Computed values

compound  symmetry  functional  pressure derivative of the band gap [meV/GPa]  computed volumetric deformation potential of the energy gap [eV]  computed derivative of the smallest direct gap with respect to ln V [eV]  d ln M/d ln V  bulk modulus (K) [GPa]
CaAg$_{2}$CrF$_{8}$  P2/m, no. 10  r2SCAN+U  -16.1  0.30  0.59  0.05  18.4